Computed values

r2SCAN+rVV10 predicts that Hf2Te3 (P2_1/m, monoclinic) has a real relative permittivity (n² − k²) at 633 nm of 8.0 and an imaginary relative permittivity (2nk) at 633 nm of 8.8.